Computed values

CdZn2Te3 (space group Cc, #9) / r²SCAN+rVV10 / electron density-of-states effective mass: 0.11 m_0 / effective density of states in the conduction band at room temperature: 8.9e+17 per cm³ / splitting between the lowest and second-lowest conduction bands: 0.51 eV / mh*: 0.54 m_0 / density-of-states mass md* for holes: 1.4 m_0 / 300 K effective density of valence-band states NV: 4.2e+19 per cm³
Li2BaPaF8 (space group I-4, #82) / r²SCAN shifted to the HSE06 gap / long-wavelength refractive index: 1.49 / high-frequency dielectric constant ε∞: 2.22 / index of refraction n for 589 nm light: 1.50 / long-wavelength birefringence: 0.019 / birefringence value (Δn) at λ = 589 nm: 0.020 / Abbe number Vd: 86
LaAcRh4 (space group F-43m, #216) / r2SCAN meta-GGA / mean atoms-in-molecules (AIM) charge on La: 1.34 e / mean atoms-in-molecules (AIM) charge on Ac: 1.48 e / mean atoms-in-molecules (AIM) charge on Rh: -0.71 e
ScZnGa4 (space group Immm, #71) / r2SCAN meta-GGA / reflectance dip wavelength: 600 nm / R_min at the reflectivity dip: 67 %